Calculated properties

Task: estimate the r2SCAN meta-GGA result for TaVPdAu (P4mm).
Answer: max. atomic-sphere spin moment m_s 1.56 μB

Task: estimate the r2SCAN meta-GGA result for Pu3Zn22 (I41/amd).
Answer: max. atomic-sphere spin moment m_s 5.05 μB and stabilization energy of the best altermagnetic state over the best competing magnetic state -23 meV per magnetic atom

Q: What does r2SCAN+U give for HfVF6 (C2/m)?
A: The max. atomic-sphere spin moment m_s is 2.28 μB.

Task: estimate the r2SCAN meta-GGA result for La3MnGa3 (C2/m).
Answer: max. atomic-sphere spin moment m_s 3.99 μB

Task: estimate the r2SCAN+U+rVV10 result for NaCu2HfCl8 (P-1).
Answer: max. atomic-sphere spin moment m_s 0.33 μB

Task: estimate the r2SCAN+U result for Ba2TaMoO6 (Fm-3m).
Answer: max. atomic-sphere spin moment m_s 1.68 μB

Q: What does r2SCAN+U give for MnSb2O6Te (C2/c)?
A: The max. atomic-sphere spin moment m_s is 4.11 μB and the stabilization energy of the best altermagnetic state over the best competing magnetic state is -1.7 meV per magnetic atom.

Task: estimate the r2SCAN+U result for MgFeF5 (P21/c).
Answer: max. atomic-sphere spin moment m_s 4.03 μB and stabilization energy of the best altermagnetic state over the best competing magnetic state -0.6 meV per magnetic atom

Q: What does r2SCAN+U give for Sr4MnTiO8 (Cmmm)?
A: The max. atomic-sphere spin moment m_s is 2.56 μB.

Q: What does r2SCAN meta-GGA give for FePd9Al2 (P4/mmm)?
A: The max. atomic-sphere spin moment m_s is 3.56 μB.